{"formula": "BaCu5AuP2", "sg": "P4/mmm", "xc": "r2SCAN", "average Bader volume per Ba atom [Å3]": 26.1, "average Bader volume per Cu atom [Å3]": 12.3, "average Bader volume per Au atom [Å3]": 19.8, "average Bader volume per P atom [Å3]": 22.1}
{"formula": "ZrTiS6", "sg": "Pm", "case": "at 300 K", "xc": "r²SCAN+rVV10", "phononic part of the thermal conductivity for heat flow along the crystallographic a axis [W/m·K]": 6.9, "b-axis lattice thermal conductivity [W/m·K]": 12, "c-axis lattice thermal conductivity [W/m·K]": 1.5}
{"formula": "Tl6CoCl8", "sg": "R-3m", "xc": "r²SCAN+U+rVV10", "m_n* parallel to the (001) plane [m0]": 48, "electron m* (∥ c) [m0]": 33}
{"formula": "Nb3Se", "sg": "Pm-3n", "xc": "HSE06", "remark": "without LO-TO splitting", "highest Γ-point phonon frequency [1/cm]": 293}